DFT results

| formula | symmetry | case | theory | remark | V/N [Å3/atom] |
|---|---|---|---|---|---|
| monoclinic Co11LiO12 | C2/m | - | r2SCAN+U | - | 9.5 |
| monoclinic AuSi2Sr | P21/m | - | r2SCAN | - | 21.0 |
| trigonal OZr2 | P-3m1 | - | r2SCAN | - | 16.1 |
| monoclinic Li2NiO3 | C2/m | - | PET-OMat-S (machine-learned potential) | - | 8.1 |
| cubic B12CaNd | Fm-3m | - | r2SCAN | - | 10.1 |
| hexagonal Sc3Si5 | P-62m | - | r2SCAN | - | 16.7 |
| Fe2Pd9Bi | I4/mmm | at 10 GPa | PBEsol | not the ground state | 14.3 |
| cubic Mo3Ti | Fm-3m | - | MACE-MPA-0 (machine-learned potential) | - | 15.8 |